DFT results

Ti2Pt2InBi (I-42d) by r2SCAN -> mean phonon frequency (Ti) 214 cm-1, mean phonon frequency (Pt) 118 cm-1, mean phonon frequency (In) 146 cm-1, mean phonon frequency (Bi) 112 cm-1
MgZn2N2 (P-3m1) by r2SCAN -> mean phonon frequency (Mg) 251 cm-1, mean phonon frequency (Zn) 176 cm-1, mean phonon frequency (N) 447 cm-1
Li5Pt2H9 (I4/mcm) by r2SCAN -> mean phonon frequency 700 cm-1, Debye temperature of the mean phonon frequency 1343 K, widest phonon gap 472 cm-1, zero point energy 130.2 meV/atom, isochoric specific heat at 298 K 0.524 J/(g K)
ZnBeS2 (P3m1) by r2SCAN -> mean phonon frequency (Zn) 164 cm-1, mean phonon frequency (Be) 444 cm-1, mean phonon frequency (S) 285 cm-1
Eu4OBr6 (P63mc) by r²SCAN+rVV10 -> mean phonon frequency (Eu) 86 cm-1, mean phonon frequency (O) 347 cm-1, mean phonon frequency (Br) 100 cm-1
half-Heusler TmNiBi by r2SCAN -> mean phonon frequency 124 cm-1, Debye temperature of the mean phonon frequency 238 K, widest phonon gap 9 cm-1, zero point energy 23.1 meV/atom, isochoric specific heat at 298 K 0.166 J/(g K)
NiCoMnF6 (P42nm) by r²SCAN+U -> mean phonon frequency (Ni) 233 cm-1, mean phonon frequency (Co) 219 cm-1, mean phonon frequency (Mn) 207 cm-1, mean phonon frequency (F) 291 cm-1
potassium tetrafluoroaurate(III) (KAuF4) (I4/mcm) by r2SCAN -> mean phonon frequency (K) 136 cm-1, mean phonon frequency (Au) 140 cm-1, mean phonon frequency (F) 298 cm-1
Cs2MnSe2 (Ibam) by r²SCAN+rVV10 -> mean phonon frequency (Cs) 58 cm-1, mean phonon frequency (Mn) 164 cm-1, mean phonon frequency (Se) 115 cm-1
Cu2NiGeO4 (P2/m) by r²SCAN+U -> mean phonon frequency (Cu) 165 cm-1, mean phonon frequency (Ni) 247 cm-1, mean phonon frequency (Ge) 275 cm-1, mean phonon frequency (O) 508 cm-1
Ba2Zn(BO3)2 (R-3m) by r2SCAN -> mean phonon frequency (Ba) 109 cm-1, mean phonon frequency (Zn) 156 cm-1, mean phonon frequency (B) 879 cm-1, mean phonon frequency (O) 445 cm-1
distrontium iridium tetroxide (Sr2IrO4) (I41/acd) by r2SCAN -> mean phonon frequency 278 cm-1, Debye temperature of the mean phonon frequency 533 K, widest phonon gap 70 cm-1, zero point energy 51.7 meV/atom, isochoric specific heat at 298 K 0.339 J/(g K)
Rb3BS3 (P21/c) by r²SCAN+rVV10 -> mean phonon frequency (Rb) 74 cm-1, mean phonon frequency (B) 619 cm-1, mean phonon frequency (S) 211 cm-1
NbNiGe (Pnma) by r2SCAN -> mean phonon frequency (Nb) 173 cm-1, mean phonon frequency (Ni) 196 cm-1, mean phonon frequency (Ge) 214 cm-1
Bi2NiO6 (Pnnm) by r²SCAN+U -> mean phonon frequency (Bi) 147 cm-1, mean phonon frequency (Ni) 236 cm-1, mean phonon frequency (O) 405 cm-1
CaHf(SO4)3 (R3c) by r2SCAN -> mean phonon frequency (Ca) 234 cm-1, mean phonon frequency (Hf) 161 cm-1, mean phonon frequency (S) 699 cm-1, mean phonon frequency (O) 504 cm-1
Sn5Se4 (P21/c) by r²SCAN+rVV10 -> mean phonon frequency (Sn) 94 cm-1, mean phonon frequency (Se) 123 cm-1
TlCoUS3 (Cmcm) by r2SCAN -> mean phonon frequency (Tl) 34 cm-1, mean phonon frequency (Co) 158 cm-1, mean phonon frequency (U) 100 cm-1, mean phonon frequency (S) 227 cm-1
InCr2VO6 (R3) by r²SCAN+U -> mean phonon frequency (In) 175 cm-1, mean phonon frequency (Cr) 311 cm-1, mean phonon frequency (V) 286 cm-1, mean phonon frequency (O) 461 cm-1
Sr3MgIrO6 (R-3c) by r2SCAN -> mean phonon frequency (Sr) 145 cm-1, mean phonon frequency (Mg) 287 cm-1, mean phonon frequency (Ir) 193 cm-1, mean phonon frequency (O) 389 cm-1
dicesium disulfide (Cs2S2) (Immm) by r²SCAN+rVV10 -> mean phonon frequency (Cs) 58 cm-1, mean phonon frequency (S) 182 cm-1
Tl2GeO3 (Cmc21) by r²SCAN+rVV10 -> mean phonon frequency (Tl) 60 cm-1, mean phonon frequency (Ge) 283 cm-1, mean phonon frequency (O) 405 cm-1
Zr5Ga3 (P63/mcm) by r2SCAN -> mean phonon frequency (Zr) 143 cm-1, mean phonon frequency (Ga) 162 cm-1
Pd2CrO6 (P-1) by r²SCAN+rVV10 -> mean phonon frequency 402 cm-1, Debye temperature of the mean phonon frequency 772 K, widest phonon gap 0 cm-1, zero point energy 74.8 meV/atom, isochoric specific heat at 298 K 0.448 J/(g K)